[r2SCAN] SnPd₂SrAs in No. 129: energy width ΔE of the hyperbolic window = 0.00 eV, average imaginary part of the interband relative permittivity (800–2500 nm) = 28
[r2SCAN] SrMg2ZnGa in I4mm: energy width ΔE of the hyperbolic window = 0.00 eV, average imaginary part of the interband relative permittivity (800–2500 nm) = 20
[r2SCAN] Ga₃NiCa₂ in No. 8: energy width ΔE of the hyperbolic window = 0.00 eV, average imaginary part of the interband relative permittivity (800–2500 nm) = 34
[r2SCAN] La2Pd4Ge3Si in P-4m2: energy width ΔE of the hyperbolic window = 0.00 eV, average imaginary part of the interband relative permittivity (800–2500 nm) = 33
[r2SCAN] Sm-type Y: energy width ΔE of the hyperbolic window = 0.07 eV, average imaginary part of the interband relative permittivity (800–2500 nm) = 28
[r2SCAN] Ag₂Mg₁₀Y in No. 69: energy width ΔE of the hyperbolic window = 0.00 eV, average imaginary part of the interband relative permittivity (800–2500 nm) = 47
[r2SCAN] ZnPtY₂ in No. 11: energy width ΔE of the hyperbolic window = 0.00 eV, average imaginary part of the interband relative permittivity (800–2500 nm) = 42
[r2SCAN] PtPd₂Co in No. 123: energy width ΔE of the hyperbolic window = 0.00 eV, average imaginary part of the interband relative permittivity (800–2500 nm) = 51
[r2SCAN] La3Ni2Cu4 in C2/m: energy width ΔE of the hyperbolic window = 0.00 eV, average imaginary part of the interband relative permittivity (800–2500 nm) = 36
[r2SCAN] Zn₂Au₂Mg₂Y in No. 166: energy width ΔE of the hyperbolic window = 0.00 eV, average imaginary part of the interband relative permittivity (800–2500 nm) = 41
[r2SCAN] SnIn₅Mg₆ in No. 71: energy width ΔE of the hyperbolic window = 0.00 eV, average imaginary part of the interband relative permittivity (800–2500 nm) = 24
[r2SCAN] Cu₃NiLa₂ in No. 25: energy width ΔE of the hyperbolic window = 0.00 eV, average imaginary part of the interband relative permittivity (800–2500 nm) = 38
[r2SCAN] Rh₃Mg₂Sb₂ in No. 160: energy width ΔE of the hyperbolic window = 0.00 eV, average imaginary part of the interband relative permittivity (800–2500 nm) = 29
[r²SCAN+rVV10] Sn₅AuTe₄ in No. 139: energy width ΔE of the hyperbolic window = 0.00 eV, average imaginary part of the interband relative permittivity (800–2500 nm) = 53
[r2SCAN] La4Ni2Ag in Cmcm: energy width ΔE of the hyperbolic window = 0.00 eV, average imaginary part of the interband relative permittivity (800–2500 nm) = 50
[r2SCAN] Mg6PdCd2 in P-62m: energy width ΔE of the hyperbolic window = 0.00 eV, average imaginary part of the interband relative permittivity (800–2500 nm) = 57
[r2SCAN] InHgSr₃ in No. 63: energy width ΔE of the hyperbolic window = 0.00 eV, average imaginary part of the interband relative permittivity (800–2500 nm) = 37
[r2SCAN] Sr2Mg3Pd2 in C2/m: energy width ΔE of the hyperbolic window = 0.00 eV, average imaginary part of the interband relative permittivity (800–2500 nm) = 37
[r2SCAN] Mo₇V₅ in No. 12: energy width ΔE of the hyperbolic window = 0.00 eV, average imaginary part of the interband relative permittivity (800–2500 nm) = 44
[r2SCAN] Ni₂CeSi₂ in No. 139: energy width ΔE of the hyperbolic window = 0.00 eV, average imaginary part of the interband relative permittivity (800–2500 nm) = 37
[r2SCAN] Ni₈TiY₃ in No. 160: energy width ΔE of the hyperbolic window = 0.00 eV, average imaginary part of the interband relative permittivity (800–2500 nm) = 59
[r²SCAN+rVV10] Rh₂PdTe₆ in No. 162: energy width ΔE of the hyperbolic window = 0.00 eV, average imaginary part of the interband relative permittivity (800–2500 nm) = 30
[r2SCAN] Sc3Mg3PdPt2 in P-62m: energy width ΔE of the hyperbolic window = 0.00 eV, average imaginary part of the interband relative permittivity (800–2500 nm) = 42
[r2SCAN] SnGa₃Ag₂ in No. 63: energy width ΔE of the hyperbolic window = 0.00 eV, average imaginary part of the interband relative permittivity (800–2500 nm) = 90